Within r²SCAN, Pb substituting for Bi in a sheet of MgZnBi (1/8 substitution) is found to have an a of 4.705 Å, a vertical height h between the lowest and highest atoms of 4.871 Å, an average distance from the impurity site to the 7 nearest atoms of 3.075 Å and a per-atom area change ΔA/A_0 of -1.586 %.
AgTeSe2 (I4mm) was studied in r²SCAN, where its Fermi-level DOS projected onto Ag 4d orbitals (per eV per Ag atom) equals 0.10, its Fermi-level DOS projected onto Te 5s orbitals (per eV per Te atom) equals 0.013, its Fermi-level DOS projected onto Te 5p orbitals (per eV per Te atom) equals 0.39 and its Fermi-level DOS projected onto Se 4p orbitals (per eV per Se atom) equals 0.32.
Within r²SCAN, Y3Sc2Zn3 (Immm) is found to have a wavelength of the dip in R(λ) of 420 nm and a dip reflectance of 45 %.
amorphous Ge–Te–Se (23 at.% Ge, 42.4 at.% Te and 34.6 at.% Se) was studied in r2SCAN+D3 (remark: a learned potential made the glass), where its ΔE_f equals -0.044 eV atom⁻¹.
Within r²SCAN, Zr5Pb3As (P63/mcm) is found to have a Fermi-level DOS projected onto Zr 4d orbitals (per eV per Zr atom) of 0.67, a Fermi-level DOS projected onto Pb 6s orbitals (per eV per Pb atom) of 0.005, a Fermi-level DOS projected onto Pb 6p orbitals (per eV per Pb atom) of 0.085, a Fermi-level DOS projected onto As 4s orbitals (per eV per As atom) of 0.005 and a Fermi-level DOS projected onto As 4p orbitals (per eV per As atom) of 0.19.
anti-CdI2-type dititanium oxide (-2% axial strain in the [1-100] direction) was studied in PBEsol+DMFT, where its maximum PM-phase persistent d-shell moment equals 0.056 μ_B, its largest equal-time local magnetic moment of any d shell equals 1.575 μ_B and its quasiparticle mass enhancement equals 1.219.
Within TASK, the (100) surface of BaRuIrGe2 (I-4m2) (4.3 Å film) is found to have a vacuum work function of 3.69 eV.
K2I4O11 (C2/c) was studied in HSE06, where its calculated smallest direct gap equals 5.30 eV and its density ρ equals 3.46 g/cm^3.
Sr2Pd4GeBi3 (P-4m2) was studied in r²SCAN, where its absolute value of the nuclear quadrupole coupling constant of germanium equals 36.6 MHz and its position of the highest-frequency peak in the germanium NQR spectrum equals 6.11 MHz.
Within r²SCAN, La2Ni4Ga3 (Cmce) is found to have a main component V_zz of the EFG tensor at La of 8.76 ×10²¹ V/m², a (V_xx − V_yy)/V_zz at the La site of 0.23, an absolute value of the nuclear quadrupole coupling constant of lanthanum of 43.6 MHz and a position of the highest-frequency peak in the lanthanum NQR spectrum of 9.30 MHz.
Y3Au7Si4 (C2/m) was studied in r²SCAN, where its optical reflectivity R at 450 nm equals 52 %, its optical reflectivity R at 550 nm equals 54 %, its optical reflectivity R at 633 nm equals 54 % and its optical reflectivity R at 650 nm equals 54 %.
monolayer BN stacked on monolayer Mo0.25W0.75S2 was studied in r2SCAN+rVV10 with HSE06 band edges, where its conduction band discontinuity ΔE_c (positive if higher in BN) equals 2.87 eV.
Within r2SCAN+rVV10, ScCl3·6H2O (P21/c) is found to have an energy above the convex hull of 0.0 meV per atom, an atomization energy per atom of 3.79 eV atom⁻¹ and a density ρ of 1.78 g/cm^3.
NaLu(SeO4)2 (C2/m) was studied in r²SCAN, where its m_e* equals 0.58 m0.
Within r²SCAN, CsRb2SiF7 (P4/mbm) is found to have an optical dielectric constant of 2.07, an ionic contribution to the dielectric constant of 4.43, a refractive index (RI) of 1.44, a double refraction of 0.011, an electronic zero-frequency reflectivity R(0) of 0.032 and an electronic polarisability of 11.9 Å³ per formula unit.
Within r2SCAN+rVV10 with HSE06 band edges, Nd substituting for In in luzonite-type In0.75Ga0.25As (P-43m) (in the growth regime where the defect forms most readily) is found to have an E_form at the VBM (q = +1) of 2.62 eV and an E_form at the VBM (q = 0) of 2.13 eV.
C34H20N2O8 (P-1) was studied in r2SCAN+rVV10, where its m_e* (DOS) equals 8.6 m0, its effective DOS N_c (T = 300 K) equals 6.3e+20 cm^-3, its spacing of the two lowest CBs equals 0.72 eV, its valence-band hole effective mass equals 4.2 m0, its m*_DOS,h equals 5.3 m0 and its VB effective density of states at 300 K equals 3e+20 cm^-3.
A (111) slab of C15b ZrCu5 (terminated by Cu over Cu and Zr) was studied in r²SCAN, where its vacuum work function equals 4.66 eV.
Within r²SCAN, LaPt3Sn (I4mm) is found to have a shear modulus μ of 42.4 GPa, a Young modulus of 115 GPa, a Poisson's ratio of 0.35, a density ρ of 13.3 g/cm^3, a modulus of hydrostatic compression of 130 GPa and an A_U of 0.08.
Within r²SCAN, the (010) surface of YAlGe (Cmcm) (ending in half a plane of Al over Ge) is found to have a vacuum work function of 4.22 eV.
Zr2CoNiGe2 (Pmc21) (1/1 superlattice) was studied in r2SCAN+rVV10, where its volume equals 15.3 A^3/atom.
Within r²SCAN, Zr2IrCo (R-3m) (under +0.75% shear between [110] and [001]) is found to have a magnetic moment per atom of 0.00 μB per atom.
Within r²SCAN, TiCrGaC (P63mc) is found to have a ⟨V_Bader⟩(Ti) of 9.4 Å3, a ⟨V_Bader⟩(Cr) of 10.0 Å3, a ⟨V_Bader⟩(Ga) of 19.2 Å3 and a ⟨V_Bader⟩(C) of 11.2 Å3.
Within r²SCAN, SnO (tin monoxide) (P212121) is found to have a ⟨V_Bader⟩(Sn) of 23.5 Å3 and a ⟨V_Bader⟩(O) of 15.8 Å3.
Within PBEsol, ordered In0.2Ga0.4Al0.4As (I-4m2) is found to have an E_form of -0.32 eV atom⁻¹.
TlAcI (R-3m) was studied in r2SCAN+rVV10, where its root-mean-square displacement of thallium along the c axis at 298 K equals 0.124 Å, its u_rms,⊥c(Tl, 298 K) equals 0.108 Å, its root-mean-square displacement of actinium along the c axis at 298 K equals 0.121 Å, its u_rms,⊥c(Ac, 298 K) equals 0.106 Å, its root-mean-square displacement of iodine along the c axis at 298 K equals 0.127 Å and its u_rms,⊥c(I, 298 K) equals 0.140 Å.
Within r2SCAN+rVV10, Rb2CeCuCl8 (P-1) is found to have a m_e* (DOS) of 32 m0, an effective DOS N_c (T = 300 K) of 4.6e+21 cm^-3, an energy distance to the next-lowest conduction band with the same spin orientation of 0.01 eV, a valence-band hole effective mass of 17 m0, a m*_DOS,h of 11 m0 and a VB effective density of states at 300 K of 9.2e+20 cm^-3.
Within HSE06, YAlCO (R-3m) is found to have a calculated minimum direct band gap of 2.008 eV.
Within r2SCAN+rVV10 with HSE06 band edges, MoSe2(0001) [P63/mmc]/LiF(100) [Fm-3m] is found to have a valence band discontinuity ΔE_v (positive if higher in MoSe2) of 4.35 eV and a conduction band discontinuity ΔE_c (positive if higher in MoSe2) of -6.09 eV.
Within r2SCAN+U shifted to the HSE06 gap, KSr2Cr2F11 (I4/mmm) is found to have a n(0) of 1.47, an optical dielectric constant of 2.16, an index of refraction at 589 nm of 1.48, an optical anisotropy Δn in the long-wavelength limit of 0.002, a birefringence at a wavelength of 589 nm of 0.002 and an Abbe number of 79.
Within r²SCAN, Cu2ZnHfS4 (I-42m) (remark: signs depend on the cell's orientation) is found to have a r41 (electronic contribution) of -1.49 pm/V and a r63 (electronic contribution) of -1.59 pm/V.
La8FeIn2 (C2/m) was studied in r²SCAN, where its Bader partial charge averaged over La sites equals 0.66 e, its Bader partial charge averaged over Fe sites equals -1.66 e and its Bader partial charge averaged over In sites equals -1.79 e.